According to r2SCAN meta-GGA, HfVCo (space group Amm2, no. 38) has a Fermi-level DOS including spin-orbit effects of 0.82 per eV per atom and a binding energy per atom relative to free atoms (SOC included) of 5.29 eV/atom.
According to r2SCAN meta-GGA, CsNd2CuSe4 (space group Cmcm, no. 63) has a bulk modulus B0 of 46 GPa.
At the r2SCAN meta-GGA level, Pd5Cu2Au (space group Immm, no. 71) shows an optical absorption per unit volume of a small spherical particle in water between 400 and 700 nm of 18 μm²/μm³ and an optical absorption per unit volume of a small spherical particle in water between 700 and 1350 nm of 4.1 μm²/μm³.
At the HSE06+SOC level, CB electrons in indium oxyhydroxide (space group Pmn21, no. 31) shows a Seebeck coefficient at room temperature and a carrier concentration of 1e+18 cm⁻³ of -329 μV/K, a Seebeck coefficient at room temperature and a carrier concentration of 1e+19 cm⁻³ of -148 μV/K and a Seebeck coefficient at room temperature and a carrier concentration of 1e+20 cm⁻³ of -40 μV/K.
According to HISS, HfRhPb (space group Pnma, no. 62) (lattice parameters set to HfRhGe values) has a calculated electronic band gap of 0.00 eV.
According to r2SCAN+U, NiPtTeO6 (space group P42nm, no. 102) has a nickel 3d occupation number per atom of 8.2, a normalized first moment of the occupied Ni 3d projected density of states about the VBM of -2.76 eV, a platinum 5d occupation number per atom of 7.6, a normalized first moment of the occupied Pt 5d projected density of states about the VBM of -3.83 eV, a tellurium 5s occupation number per atom of 0.8 and a normalized first moment of the occupied Te 5s projected density of states about the VBM of -10.74 eV.
According to HSE06 hybrid DFT, a neutral Si vacancy in Sr3VSi2O8 (space group P-3m1) (42-atom cell, from the pure elements) (remark: doubtful: it includes the strain energy of another functional's geometry) has an E_form of 6.57 eV.
According to r2SCAN+rVV10, AgAu2F8 (space group P-1, no. 2) has a silver 4d occupation number per atom of 9.3, a normalized first moment of the occupied Ag 4d projected density of states about the VBM of -2.26 eV, a gold 5d occupation number per atom of 8.6, a normalized first moment of the occupied Au 5d projected density of states about the VBM of -2.96 eV, a fluorine 2p occupation number per atom of 5.5 and a normalized first moment of the occupied F 2p projected density of states about the VBM of -3.29 eV.
At the r2SCAN+U level, LuMnO2(BO3) (space group P-1, no. 2) shows a crystal density of 6.34 g/cm³.
According to HSE06 hybrid DFT, the P_Ge defect in 4H-germanium (4f (1/3, 2/3, z) with z = 0.16) has a trap level Et − Ev (+/0) of 0.57 eV and a trap depth Ec − Et (+/0) of 0.00 eV. When Ge (diamond, Fd-3m) is measured, the defect level below the conduction band is 0.012 eV (for P, donor). When Ge (phase not stated) is measured, the defect level below the conduction band is 0.012 eV (for P, 50 to 200 K, donor, electrical measurement).
According to r2SCAN meta-GGA, the Ca2TiNbO6 (010) surface (space group P21/m, no. 11) (top layer Ca2O2, then 2 O) has a work function of 1.05 eV.
According to N12, TiZrIn (space group I4mm, no. 107) has a D(E) averaged from about 0.2 eV below to about 0.2 eV above EF of 0.783 states/eV per atom and an average Fermi velocity of 2.929 10⁵ m/s.
At the DFT (PBEsol) level, HfNb2TiO8 (space group Cmm2) shows a bulk modulus B0 of 220 GPa.
At the r2SCAN meta-GGA level, CaLa2Au3 (space group Cmmm, no. 65) shows an elastic stiffness C44 of 21.9 GPa, an elastic stiffness C55 of 22.5 GPa and an elastic stiffness C66 of 23.7 GPa.
According to r2SCAN+rVV10, Sr4Bi2O (space group I4/mmm, no. 139) has a formation energy per atom of -1.74 eV/atom.
At the DD-RSH-CAM level, the Li_Be defect in Na2BeB2O5 (space group C2/c, no. 15) (remark: further charges may be stable) shows a trap level Et − Ev (+/0) of 3.12 eV, a trap depth Ec − Et (+/0) of 6.52 eV, a trap level Et − Ev (0/−) of 3.30 eV and a trap depth Ec − Et (0/−) of 6.34 eV.
At the r2SCAN meta-GGA level, the neutral V_Pd defect (next to 2 Ni, 2 Pd and 8 Pt) in Pt4Pd3Ni (space group C2/m, no. 12) (32-atom host supercell) shows a mean radial shift ⟨Δr⟩ of the defect's first neighbours (negative if inward) of -0.059 Å and a maximum atomic displacement in the host lattice of 0.100 Å.
According to r2SCAN meta-GGA, Ca5Zn4Sn (space group P4/mmm, no. 123) has an unscreened plasma frequency of 5.14 eV, a square root of the mean-square Fermi velocity of 6.71 ×10⁵ m/s, a product of electrical resistivity ρ and carrier mean free path λ of 13.5 ×10⁻¹⁶ Ω m², a smallest principal plasma frequency of 4.17 eV, a largest principal plasma frequency of 5.57 eV and a ρ × λ (best axis) of 11.6 ×10⁻¹⁶ Ω m².
According to HSE06 hybrid DFT, Ca2InRh3O8 (space group R3m, no. 160) has a calculated electronic band gap of 2.07 eV.
At the r2SCAN meta-GGA level, the double perovskite Sr2VMoO6 (211) surface shows a work function of 3.61 eV.
According to DFT (PBEsol), Al3NP2 (space group P3m1, no. 156) has an elastic tensor component C44 of 42.28 GPa, a ν_VRH of 0.299, a Vickers hardness HV from an empirical formula of 7.172 GPa, a speed of sound (longitudinal, polycrystalline) of 8.013 km/s, a transverse wave speed cT in a polycrystalline solid of 4.289 km/s and a θD^el of 556.6 K.
At the r2SCAN meta-GGA level, TiNb3C4 (space group Cmmm, no. 65) shows an average volume per atom of 11.0 Å³/atom.
According to r2SCAN meta-GGA, stannite-type Cu2CoSiS4 (at a temperature of 600 K) has a median mean free path of heat carriers of 69 nm, a median group velocity of heat-carrying phonons of 2.8 km/s and a median relaxation time of heat-carrying phonons of 20 ps.
According to HSE06+SOC, AgCuO2 (space group C2/m) has a Seebeck coefficient α (undoped, direction of maximum σ, T = 600 K) of 98 μV/K, a Seebeck coefficient α (undoped, direction of maximum σ, T = 900 K) of 57 μV/K, a Seebeck coefficient α without doping (second most conductive axis, T = 600 K) of -624 μV/K, a Seebeck coefficient α without doping (second most conductive axis, T = 900 K) of -472 μV/K, a thermoelectric power of the undoped crystal along its least conducting principal axis at 600 K of 190 μV/K and a thermoelectric power of the undoped crystal along its least conducting principal axis at 900 K of 88 μV/K.